Calculated properties

Ir3MgSr2As4 (space group P-4m2); r2SCAN; states at Fermi level with spin-orbit coupling: 0.49 per eV per atom
Np3NaCs4Se8 (space group R-3m); r²SCAN+rVV10; states at Fermi level with spin-orbit coupling: 0.35 per eV per atom
IrPt2Te6 (space group C2/m); r²SCAN+rVV10; states at Fermi level with spin-orbit coupling: 0.26 per eV per atom
Al5IrFe4 (space group Pmmm); r2SCAN; states at Fermi level with spin-orbit coupling: 0.26 per eV per atom; cohesive energy with spin-orbit coupling: 4.63 eV/atom